Computed values

orthorhombic Pd4SbSn (space group Pnma) | r²SCAN | calculated electronic band gap: 0.00 eV